Calculated properties

compound; symmetry; system; functional; result
BaLa2Ta2N6; I4/mmm; at 300 K; r2SCAN; "κ-weighted median phonon group velocity for transport along the least conductive direction 1.7 km s⁻¹; τ_median of heat carriers along the axis of smallest κ 14 ps"
Dy2S3; Pnma; at 600 K; r2SCAN; "κ-weighted median phonon group velocity for transport along the least conductive direction 1.8 km s⁻¹; τ_median of heat carriers along the axis of smallest κ 5.5 ps"
CaFeO2Cl; C2/m; at 600 K; r²SCAN+U; "κ-weighted median phonon group velocity for transport along the least conductive direction 1.7 km s⁻¹; τ_median of heat carriers along the axis of smallest κ 3.6 ps"
KCrS2; R-3m, rhombohedral; at 300 K; r2SCAN; "median group velocity vg of the heat carriers in the direction of maximum thermal conductivity 2.3 km s⁻¹; median lifetime of heat-carrying phonons along the direction of highest thermal conductivity 6.8 ps"
NbS4; C2/c, monoclinic; at 600 K; r²SCAN+rVV10; "median group velocity vg of the heat carriers in the direction of maximum thermal conductivity 3.3 km s⁻¹; median lifetime of heat-carrying phonons along the direction of highest thermal conductivity 4.6 ps"
KTe3O6F; R-3, rhombohedral; at 300 K; r2SCAN; "κ-weighted median phonon group velocity for transport along the least conductive direction 1.2 km s⁻¹; τ_median of heat carriers along the axis of smallest κ 6.5 ps"
KBiO2; C2/c, monoclinic; at 300 K; r2SCAN; "κ-weighted median phonon group velocity for transport along the least conductive direction 1.1 km s⁻¹; τ_median of heat carriers along the axis of smallest κ 19 ps"
α-NaMnO2; C2/m; at 300 K; r²SCAN+U; "median group velocity vg of the heat carriers in the direction of maximum thermal conductivity 3.8 km s⁻¹; median lifetime of heat-carrying phonons along the direction of highest thermal conductivity 4.0 ps"